DFT results

Ba2BrCl3 (P-4m2, #115) by r2SCAN+rVV10 => in-plane (ab) hole effective mass 1.1 m₀, effective mass of holes in the c direction 20 m₀
NiWP (P-62m, #189) by DFT (r2SCAN) => Vzz(W) -17.5 ×10²¹ V/m², asymmetry parameter of the electric field gradient at W 0.95, Vzz(Ni) 0.44 ×10²¹ V/m², asymmetry parameter of the electric field gradient at Ni 0.69, modulus of the nickel nuclear quadrupole coupling e²Qq/h 1.73 MHz, position of the highest-frequency peak in the nickel NQR spectrum 0.930 MHz
CoTi3 (Immm, #71) by CHGNet 0.3.0 (machine-learned potential) => lowest optical phonon frequency at Γ (imaginary shown as negative) -38.57 cm⁻¹
Hf3Ge2P (Immm, #71) by DFT (r2SCAN) (remark: metallic, and in good metals electrons carry most of the heat) => K/μ 1.73, longitudinal elastic wave velocity (vl) 4.76 km s⁻¹, transverse speed of sound 2.72 km s⁻¹, vm 3.03 km s⁻¹, Debye temperature 337 K, amorphous limit of the lattice thermal conductivity 0.79 W m-1 K-1